DFT results

Compound & Symmetry & Method & Remark & Result \\
\hline
Si2CGe & P63mc, no. 186 & SevenNet-0 (machine-learned potential) & - & conventional cell volume (Z = 2) 118.5 Å³ \\
V2Pd & Cmcm, no. 63 & DFT-r2SCAN & - & unit-cell volume 164.9 Å³; number of atoms in the cell 12 \\
SnF3 & Fm-3m & DFT-r2SCAN & - & volume of the unit cell 658.9 Å³; number of formula units Z 8 \\
YSeCl & Pmmn, no. 59 & r2SCAN+D3(BJ) & - & unit cell volume 171.1 Å³; number of atoms in the cell 6 \\
H2CrO2 & Cmc21, no. 36 & r2SCAN+rVV10 & not the ground state & unit-cell volume (20 atoms) 178.6 Å³ \\
Y2Ru2Al & C2/c, no. 15 & DFT-r2SCAN & - & unit cell volume 405.0 Å³; number of formula units Z 4; volume per atom 20.25 Å³ \\
Zr3Au2Cd & P4/mmm, no. 123 & OFR2 & - & unit cell volume 117.6 Å³; number of formula units Z 1; volume per atom 19.61 Å³ \\
ordered Mg0.4Cd0.6Se & I-4m2, no. 119 & r2SCAN+rVV10 & - & cell volume V 548.2 Å³; number of atoms in the cell 20 \\
TlBi7In3IrTa4O28 & P1 & DFT-HSE06 & - & volume of the unit cell (Z = 1) 620.4 Å³ \\
Cu8Sn & I4/mmm, no. 139 & PET-OMat-S (machine-learned potential) & - & cell volume V 233.8 Å³; number of formula units Z 2 \\
Cd6S4SeTe & Cm, no. 8 & Stillinger-Weber (force field) & - & unit cell volume 640.4 Å³; number of formula units Z 2 \\
Zn2In2O5 & R3m, no. 160 & DFT-r2SCAN & - & unit cell volume (hexagonal axes, 27 atoms) 348.1 Å³ \\